Simulation summary

compound, symmetry, theory, result
VCo6Si, "P4/mmm, No. 123", r2SCAN with spin–orbit coupling, V orbital moment for magnetization along the c axis -0.017 μB; orbital moment per V atom (M ∥ a) -0.015 μB
Cr3CoIr4, I4/mmm, r2SCAN with spin–orbit coupling, Co orbital moment for magnetization along the c axis 0.065 μB; orbital moment per Co atom (M ∥ a) 0.076 μB
La4CoIn3, P4/mmm, r2SCAN with spin–orbit coupling, Co orbital moment for magnetization along the c axis 0.068 μB; orbital moment per Co atom (M ∥ a) 0.073 μB
Rb2CuBr2Cl2, Cmce, r2SCAN with spin–orbit coupling, orbital moment per Cu atom (M ∥ a) 0.029 μB; orbital moment per Br atom (M ∥ a) 0.001 μB; orbital moment per Cl atom (M ∥ a) 0.000 μB; Cu orbital moment for magnetization along the c axis 0.037 μB; Br orbital moment for magnetization along the c axis 0.012 μB; Cl orbital moment for magnetization along the c axis -0.002 μB
MnSnTe4, "P2/m, No. 10", r2SCAN with spin–orbit coupling, Mn orbital moment for magnetization along the b axis 0.055 μB
Cu2MnGaSe4, "I-4, No. 82", r2SCAN with spin–orbit coupling, Se orbital moment for magnetization along the c axis 0.004 μB
VNiRuPt, "Pmmm, No. 47", r2SCAN with spin–orbit coupling, orbital moment per V atom (M ∥ a) -0.012 μB
TlPbVBr6, "P312, No. 149", r2SCAN with spin–orbit coupling, orbital magnetic moment of vanadium with spins along [1 −1 0] -0.040 μB